Pt₂Mn₃W₃ (space group P6̄m2, hexagonal) by LAK => calculated E_gap 0.00 eV
rhombohedral lanthanum aluminate (space group R3̄c, rhombohedral), at 9 GPa by SCAN => calculated E_gap 4.42 eV [measured: LaAlO3 (perovskite, R-3c) at ambient pressure: band gap = 5.6 eV]
CaSrNCl (space group R3m, rhombohedral) by r2SCAN => calculated E_gap 2.44 eV
hemimorphite (Zn₄Si₂O₇(OH)₂·H₂O) by DD-r²SCANH with spin-orbit coupling => calculated E_gap 7.53 eV
SrCuSb (space group P63/mmc) by HSE06 => calculated E_gap 0.40 eV
B2 RhSc (space group Pm3̄m, cubic) by LDA => calculated E_gap 0.00 eV [measured: band gap = 0 eV (CsCl type, a metal, no gap)]
Cs2SrCaBi2 (space group P-4m2) by PBE => calculated E_gap 0.92 eV
antifluorite rubidium sulfide (space group Fm3̄m, cubic) by HSE06 => calculated E_gap 3.03 eV